DFT results

| crystal | symmetry | case | functional | remark | result |
|---|---|---|---|---|---|
| Ti2Pd9Bi | P4/mmm | - | r2SCAN | - | modulus of the bismuth nuclear quadrupole coupling e²Qq/h 85.6 MHz; frequency of the uppermost Bi NQR line 14.3 MHz |
| Fm-3m Ag(100) on I4/mmm Sr2TiO4(001), fit 2 | - | - | r²SCAN+rVV10 | - | shortest nearest-neighbor distance across the interface 2.46 Å; interface dipole potential step ΔV 2.16 eV |
| Y8CSe3S4 | R-3m | - | r2SCAN | - | EFG Vzz (C) -0.06 ×10²¹ V/m²; asymmetry parameter of the electric field gradient at C 0.00; EFG Vzz (Se) -2.34 ×10²¹ V/m²; asymmetry parameter of the electric field gradient at Se 0.05 |
| ZnBeSi2N4 | I-4 | hole transport | HSE06+SOC | - | Seebeck coefficient (1e+18 cm⁻³ doping, 900 K) 893 μV K⁻¹; Seebeck coefficient (1e+19 cm⁻³ doping, 900 K) 694 μV K⁻¹; Seebeck coefficient (1e+20 cm⁻³ doping, 900 K) 496 μV K⁻¹; Seebeck coefficient (1e+21 cm⁻³ doping, 900 K) 301 μV K⁻¹ |
| MgIn2 | Cmcm | - | r2SCAN | - | formation energy from the elements -0.06 eV per atom |
| MgTiZr2C | P4/mmm | on the lattice of MgScZr2C | AM05 | - | near-Fermi-level density of states (DOS, window half-width ≈ 0.2 eV) 0.618 states/eV per atom |
| LaZr2RuSb | P4/nmm | - | r2SCAN | the magnetic order is undecided | largest atom-resolved magnetic moment 0.24 Bohr magnetons; saturation magnetic polarisation Js 0.00 T; spin polarization ratio at the Fermi energy (absolute value) 0.00 %; energy of the lowest non-ferromagnetic order relative to the ferromagnetic state -7 meV per magnetic atom |
| KSmPdO3 | C2/m | - | r2SCAN | - | G 47.8 GPa; Young's modulus (Y) 121 GPa; Poisson's ratio 0.26; density 6.23 g/cm^3; bulk modulus B 72.3 GPa; elastic anisotropy index Aᵁ 2.1 |
| YZrCu4Si4 | P4/mmm | - | r2SCAN | - | average Bader volume of Y 14.5 Å^3; average Bader volume of Zr 14.8 Å^3; average Bader volume of Cu 13.4 Å^3; average Bader volume of Si 16.5 Å^3 |
| CaSiN2 | Pbca | vacancy on the N sublattice, Wyckoff position 8c at (0.2, 0.57, 0.41), growth conditions giving the defect its lowest formation energy | r²SCAN with HSE06 band edges | further charges may be stable | defect formation energy at the valence band maximum (q = +3) -3.24 eV; defect formation energy at the valence band maximum (q = +2) -1.81 eV; defect formation energy at the valence band maximum (q = +1) -0.56 eV; defect formation energy at the valence band maximum (q = 0) 2.94 eV; defect formation energy at the valence band maximum (q = -1) 6.50 eV |
| (010)-oriented ZrPtGe surface | Pnma | 7.9 Å thick | rVV10 | doubtful: it includes the strain energy of another functional's geometry | surface energy 2.04 J/m2 |
| LaPt | Cmcm | - | PET-OMATPES (a learned potential that was trained on r²SCAN), at its own relaxed structure and not DFT's | - | volume per atom 25.3 Å^3/atom |
| RhSn2 | I4/mcm | - | PBE | - | formation energy from the elements -0.38 eV per atom |
| Ca4YO(BO3)3 | Cm | free carriers (electrons) | HSE06+SOC | - | Seebeck coefficient (1e+18 cm⁻³ doping, 300 K) -430 μV K⁻¹; Seebeck coefficient (1e+19 cm⁻³ doping, 300 K) -238 μV K⁻¹; Seebeck coefficient (1e+20 cm⁻³ doping, 300 K) -84 μV K⁻¹; Seebeck coefficient (1e+21 cm⁻³ doping, 300 K) -29 μV K⁻¹ |
| Fe2OF3 | Cmcm | - | r²SCAN+U shifted to the HSE06 gap | - | refractive index n along [100] at λ = 589 nm 1.79; n (E ∥ b, λ = 589 nm) 1.96; refractive index n in the crystallographic c direction at λ = 589 nm 2.09 |
| (11-20)-oriented Ba4IrO6 surface | R-3c | terminated by 2 Ba over 2 O, from the bulk band edges | r2SCAN | - | surface electron affinity 1.65 eV |
| Be2SSe | I-42d | under 10 GPa | HSE06+BSE | - | refractive index n at 589 nm with electron-hole interaction 2.503 |
| Cs2Ag2UTe4 | C2/m | - | r²SCAN+rVV10 | - | saturation magnetic polarisation Js 0.074 T |
| Ta4Cr | R-3m | - | r2SCAN | - | near-Fermi-level density of states (DOS, window half-width ≈ 0.2 eV) 1.064 states/eV per atom |
| Cr2C | P-3m1 | - | r2SCAN | - | CIE L* 82; CIE 1976 a* coordinate -3; CIELAB yellow-blue coordinate b* 3; chroma (C*ab) 4 |
| Fe3Rh2Pd | P4/mmm | - | r2SCAN | - | K0 195 GPa |
| NbMo14Al | Cmmm | - | r2SCAN | - | width of the photon-energy range with hyperbolic dispersion 0.00 eV; mean imaginary dielectric constant ε₂ due to interband transitions at wavelengths of 800 to 2500 nm 67 |
| Hf3NiIr2Al3 | P-62m | - | r2SCAN | - | formation energy from the elements -0.91 eV per atom |
| B20 FeGe | P213 | - | r2SCAN | - | mean E_vac for a set of vacancies 0.73 eV |
| Hf2CAs | P6_3/mmc | - | r2SCAN | metallic, and in good metals electrons carry most of the heat | electronic thermal conductivity from the Wiedemann–Franz law at 300 K 22 W/(m·K); K/μ 1.51; longitudinal wave speed cL 5.41 km/s; shear-wave speed cs 3.21 km/s; vm 3.56 km/s; Debye temperature 422 K; glass limit of κ_lat 1.0 W/(m·K) |
| cubic cadmium selenide (100)/orthorhombic antimony selenide (100) heterointerface | - | - | r²SCAN+rVV10 with HSE06 band edges | - | barrier height for holes going from CdSe to Sb2Se3 0.26 eV; barrier height for electrons going from Sb2Se3 to CdSe 0.31 eV |
| AgGaGeSe4 | I-4 | - | r²SCAN+rVV10 | - | largest phonon frequency in the Brillouin zone 292 cm^-1; highest zone-center longitudinal optical phonon frequency 291 cm^-1; average phonon frequency 150 cm^-1; Debye temp. (from avg. phonon frequency) 289 K; largest gap in the phonon spectrum 19 cm^-1; E_ZPE 28.0 meV atom⁻¹ |
| TlBaSCl | R3m | - | r²SCAN+rVV10 | - | formation energy from the elements -1.82 eV per atom |
| K2TlMnCl8 | P-1 | - | r²SCAN+U+rVV10 | - | local magnetic moment on Mn 3.75 Bohr magnetons |
| Cs2TlSn2Br7 | I4/mmm | - | r²SCAN+rVV10 | - | formation energy from the elements -1.23 eV per atom |
| Sn4GeSi3 | Amm2 | - | PBEsol | - | formation energy from the elements 0.10 eV per atom |
| Zr2FeCo6 | C2/m | - | r²SCAN+SOC | - | Fe orbital moment for magnetization along the b axis 0.051 Bohr magnetons |